| crystal | space group | case | functional | remark | ω_max(Γ) [1/cm] |
|---|---|---|---|---|---|
| triclinic bismuth tungsten oxide Bi14WO24 | P1 | - | DFT-r2SCAN | without LO-TO splitting | 935 |
| tetragonal Ba-Au-Sn compound BaAu2Sn2 | I4/mmm | +1.5% shear strain between [110] and [001] | MACE-MPA-0 (machine-learned potential) | without LO-TO splitting | 116 |